Simulation summary

crystal	space group	theory	remark	result
Ag<sub>2</sub>IrBr<sub>6</sub>	Fm-3m	HSE06	doubtful: it includes the strain energy of another functional's geometry	heat of formation -0.21 eV per atom
CaBi<sub>2</sub>F<sub>8</sub>	C2/m	r²SCAN	-	hull distance 73 meV per atom; cohesive energy 4.23 eV per atom; crystallographic density D<sub>x</sub> 6.69 g/cc; ΔE<sub>f</sub> with SOC -2.872 eV per atom